Computed values

Compound	Symmetry	Method	Remark	Result
Rb<sub>2</sub>Fe(SO<sub>4</sub>)<sub>2</sub>·6H<sub>2</sub>O Tutton salt	-	r²SCAN+U	-	magnetic moment 4.00 μB per formula unit
Cs<sub>3</sub>NaAg<sub>2</sub>F<sub>9</sub>	P-3m1, no. 164	r2SCAN	-	net moment 0.00 μB/formula unit
Th<sub>3</sub>HgC	Pm-3m, no. 221	PBEsol	-	total spin moment per formula unit 0.00 μB
Mo<sub>2</sub>TeS<sub>3</sub>	P3m1, no. 156	r²SCAN+rVV10	-	net magnetisation per formula unit 0.00 μB
Rb<sub>6</sub>PuO<sub>6</sub>	R-3, no. 148	r2SCAN	-	total magnetic moment 2.00 μB/formula unit
Zr<sub>4</sub>VWN<sub>6</sub>	C2/m, no. 12	r²SCAN+rVV10	not the ground state	net moment 2.46 μB/formula unit
MnMoN<sub>2</sub>	Pca2<sub>1</sub>, no. 29	r2SCAN	-	magnetic moment 0.00 μB per formula unit
PbLaTe	P4/nmm, no. 129	PBE	-	total magnetic moment 0.00 μB per formula unit
Ho<sub>3</sub>Pt<sub>2</sub>	C2/m, no. 12	r2SCAN	4f moments left out	total spin moment 0.3 μB per formula unit
BaGa<sub>2</sub>GeTe<sub>6</sub>	P1, no. 1	HSEsol	-	total magnetic moment per formula unit 0.00 μB
CuCr<sub>2</sub>S<sub>4</sub>	C2/m, no. 12	PBE	not the ground state	net moment 2.45 μB/formula unit
L11 PtAg	R-3m, no. 166	r2SCAN	-	total spin moment 0.00 μB per formula unit
TlAlTe2	I-42d	r²SCAN+rVV10	-	net magnetic moment 0.00 μB/formula unit
Y<sub>2</sub>BrCl<sub>2</sub>	C2/m, no. 12	HSEsol	-	magnetic moment per formula unit 0.00 μB
portlandite Ca(OH)<sub>2</sub>	-	r²SCAN+rVV10	-	total magnetic moment per formula unit 0.00 μB
Ni<sub>4</sub>PdPt<sub>3</sub>	P4mm, no. 99	r2SCAN	-	magnetic moment 4.75 μB/formula unit
LaNiGe2	Cmcm	r2SCAN	-	magnetic moment 0.00 μB per formula unit
rhombohedral TaTiZrSrN4	R3m	r2SCAN	-	total spin moment 0.00 μB/formula unit
YSc<sub>4</sub>Si<sub>3</sub>	P1, no. 1	PBE	-	total magnetic moment per formula unit 0.00 μB
KSrBiF6	Cmcm	r2SCAN	-	total magnetic moment 0.00 μB per formula unit
Mn<sub>2</sub>CuAl<sub>2</sub>Ga	I4/mmm, no. 139	PBEsol	another spin order may be lower	net moment per formula unit 4.53 μB
Bi<sub>4</sub>Re<sub>2</sub>O<sub>13</sub>	Pc, no. 7	r²SCAN+rVV10	-	total magnetic moment 0.00 μB per formula unit
Ce2Pt5RhB2	I4/mmm	r2SCAN	another spin order may be lower	magnetic moment 1.17 μB per formula unit
Ra<sub>2</sub>ScZrO<sub>5</sub>F	P4mm, no. 99	HSE06	-	net magnetic moment 0.00 μB per formula unit